Compound	Space group	Case	Functional	Remark	Result
copper gallium ditelluride	R3m	-	r²SCAN+rVV10	-	states at the Fermi level 0.14 per eV per atom
O4 Ti1 W1	P2<sub>1</sub>/c	-	r²SCAN+rVV10, from the Fermi surface	-	mean plasma frequency 1.41 eV
K2 Mn1 P2 S6	P2<sub>1</sub>/c	-	r²SCAN+rVV10	-	isochoric specific heat at 298 K 0.618 J/(g K)
ZrZn5	Cmmm	-	r²SCAN-L	-	volume 15.8 Å³ per atom
As3 Ca2 Pd4 Sb1	P-4m2	-	r²SCAN	-	states at Fermi level with spin-orbit coupling 0.41 per eV per atom
KSc(SeO3)2	P63mc	-	r²SCAN	-	field gradient Vzz (K) 0.82 ×10²¹ V/m²; field gradient's asymmetry (K) 0.00; quadrupole coupling size (K) 1.19 MHz; highest NQR line (K) 0.596 MHz; field gradient Vzz (Sc) 1.34 ×10²¹ V/m²; field gradient's asymmetry (Sc) 0.00
sulvanite Cu3VS4	P-43m	holes	r²SCAN + SOC	The undoped crystal's own electrons and holes change the coefficient by 10 μV/K or more up to 10¹⁸ per cm³ at 900 K, and the second set's often at heavier doping and lower temperature too. Those values hang on the gap, and on giving electrons and holes the same relaxation time. r2SCAN usually makes a gap too narrow. HSE06 gives these bands a gap of 2.01 eV	highest power factor over relaxation time (300 K) 16 ×10¹⁰ W/(m K² s); highest power factor over relaxation time (600 K) 42 ×10¹⁰ W/(m K² s); highest power factor over relaxation time (900 K) 59 ×10¹⁰ W/(m K² s)
Ag1 Mg2 Pd1	P4/mmm	-	r²SCAN	-	elastic constant (C11) 145 GPa; elastic constant (C12) 36.1 GPa; elastic constant (C13) 78.6 GPa; elastic constant (C33) 98.8 GPa; elastic constant (C44) 56.8 GPa; elastic constant (C66) 16.8 GPa
Ba2 Mn1 O6 Pt1	P-3m1	-	r²SCAN+U	-	net magnetic moment 0.00 μB per atom
Hf1 In2	Pnma	-	r²SCAN	-	resistivity times mean free path along worst axis 28.2 ×10⁻¹⁶ Ω m²
Al3 Sr2 Zn1	Cm	-	GGA-PBEsol	-	volume 23.9 Å³ per atom
Ge2 Ir1 Ni1	Pmc2<sub>1</sub>	-	r²SCAN+rVV10	-	volume 14.3 Å³ per atom